r2SCAN predicts that NaTe<sub>2</sub> (I4/mcm, #140) has a shear elastic modulus of 13 GPa and a tensile modulus of 34 GPa.

r2SCAN gives Sm<sub>3</sub>InN (Pm-3m, #221) a shear elastic modulus of 62.1 GPa, a tensile modulus of 150 GPa, a Poisson's ratio ν of 0.21, a density ρ of 8.01 g cm⁻³, a bulk modulus of elasticity of 86.4 GPa and an A<sub>U</sub> of 0.03.

r2SCAN predicts that CaGd<sub>7</sub>Al<sub>7</sub>SiO<sub>24</sub> (P1, #1) has a shear elastic modulus of 125 GPa and a tensile modulus of 311 GPa.

r2SCAN+U+rVV10 predicts that FeSb<sub>2</sub>F<sub>8</sub> (P-1, #2) has a shear elastic modulus of 14.4 GPa, a tensile modulus of 38.3 GPa, a Poisson's ratio ν of 0.32, a density ρ of 4.74 g cm⁻³, a bulk modulus of elasticity of 29.9 GPa and an A<sub>U</sub> of 13.

r2SCAN predicts that GaAsO<sub>4</sub> (C222<sub>1</sub>, #20) has a shear elastic modulus of 21 GPa and a tensile modulus of 46 GPa.

r2SCAN+rVV10 gives Mg<sub>3</sub>TeSe<sub>2</sub> (Cmc2<sub>1</sub>, #36) a shear elastic modulus of 15 GPa and a tensile modulus of 41 GPa.

r2SCAN+rVV10 gives MgHg2S3 (Imm2) a shear elastic modulus of 15 GPa and a tensile modulus of 42 GPa.

r2SCAN predicts that Rb<sub>2</sub>Nb<sub>3</sub>O<sub>5</sub>Cl<sub>7</sub> (C2/c, #15) has a shear elastic modulus of 15.8 GPa, a tensile modulus of 41.1 GPa, a Poisson's ratio ν of 0.30, a density ρ of 3.28 g cm⁻³, a bulk modulus of elasticity of 28.2 GPa and an A<sub>U</sub> of 3.0.

r2SCAN+rVV10 gives La<sub>5</sub>P<sub>4</sub>Br (I4/m, #87) a shear elastic modulus of 43 GPa and a tensile modulus of 109 GPa.

r2SCAN gives Hf<sub>2</sub>Zr<sub>6</sub>B<sub>5</sub>AsN<sub>4</sub> (P6<sub>3</sub>/mmc, #194) a shear elastic modulus of 155 GPa and a tensile modulus of 377 GPa.

r2SCAN predicts that Sc<sub>3</sub>Zr<sub>2</sub>In<sub>3</sub> (Immm, #71) has a shear elastic modulus of 45 GPa and a tensile modulus of 113 GPa.

r2SCAN predicts that Ti2VIn (P4/mmm) has a shear elastic modulus of 46 GPa.

r2SCAN gives TaRhGa (P-62m, #189) a shear elastic modulus of 95.1 GPa, a tensile modulus of 249 GPa, a Poisson's ratio ν of 0.31, a density ρ of 12.9 g cm⁻³, a bulk modulus of elasticity of 219 GPa and an A<sub>U</sub> of 0.04.

r2SCAN+U gives Sr<sub>2</sub>Fe<sub>2</sub>O<sub>5</sub> (Pbam, #55) a shear elastic modulus of 57.9 GPa, a tensile modulus of 150 GPa, a Poisson's ratio ν of 0.30, a density ρ of 5.22 g cm⁻³, a bulk modulus of elasticity of 122 GPa and an A<sub>U</sub> of 1.1.

r2SCAN predicts that TiHg<sub>2</sub>Cd (P4/mmm, #123) has a shear elastic modulus of 29.9 GPa, a tensile modulus of 79.6 GPa, a Poisson's ratio ν of 0.33, a density ρ of 11.6 g cm⁻³, a bulk modulus of elasticity of 78.2 GPa and an A<sub>U</sub> of 0.69.

r2SCAN+rVV10 predicts that CdSn<sub>2</sub>Te<sub>3</sub> (P-3m1, #164) has a shear elastic modulus of 21 GPa and a tensile modulus of 56 GPa.

r2SCAN predicts that Sr<sub>2</sub>CoAl<sub>8</sub> (P4/mmm, #123) has a shear elastic modulus of 58 GPa and a tensile modulus of 133 GPa.

r2SCAN gives Sr<sub>3</sub>Zn<sub>8</sub> (Immm, #71) a shear elastic modulus of 19.4 GPa, a tensile modulus of 50.9 GPa, a Poisson's ratio ν of 0.31, a density ρ of 5.20 g cm⁻³, a bulk modulus of elasticity of 44.8 GPa and an A<sub>U</sub> of 0.29.

r2SCAN predicts that CaLaMg<sub>2</sub>Co (P4/mmm, #123) has a shear elastic modulus of 23.5 GPa, a tensile modulus of 57.8 GPa, a Poisson's ratio ν of 0.23, a density ρ of 3.49 g cm⁻³, a bulk modulus of elasticity of 35.1 GPa and an A<sub>U</sub> of 0.97.

r2SCAN predicts that ScNiRhZn (F-43m, #216) has a shear elastic modulus of 30.1 GPa, a tensile modulus of 84.8 GPa, a Poisson's ratio ν of 0.41, a density ρ of 8.00 g cm⁻³, a bulk modulus of elasticity of 153 GPa and an A<sub>U</sub> of 13.

r2SCAN predicts that Zr<sub>6</sub>NiAs<sub>2</sub> (P-62m, #189) has a shear elastic modulus of 71.4 GPa, a tensile modulus of 181 GPa, a Poisson's ratio ν of 0.27, a density ρ of 7.15 g cm⁻³, a bulk modulus of elasticity of 130 GPa and an A<sub>U</sub> of 0.10.

r2SCAN predicts that Ti<sub>4</sub>CSb<sub>2</sub>N (P-3m1, #164) has a shear elastic modulus of 62.7 GPa, a tensile modulus of 165 GPa, a Poisson's ratio ν of 0.32, a density ρ of 6.51 g cm⁻³, a bulk modulus of elasticity of 153 GPa and an A<sub>U</sub> of 1.4.

r2SCAN gives NaAg<sub>4</sub>F<sub>5</sub> (I4/m, #87) a shear elastic modulus of 14.1 GPa, a tensile modulus of 39.6 GPa, a Poisson's ratio ν of 0.40, a density ρ of 6.66 g cm⁻³, a bulk modulus of elasticity of 63.3 GPa and an A<sub>U</sub> of 1.6.

r2SCAN predicts that BaPt<sub>6</sub>Ga<sub>4</sub> (P-6m2, #187) has a shear elastic modulus of 45.1 GPa, a tensile modulus of 123 GPa, a Poisson's ratio ν of 0.37, a density ρ of 14 g cm⁻³, a bulk modulus of elasticity of 156 GPa and an A<sub>U</sub> of 0.02.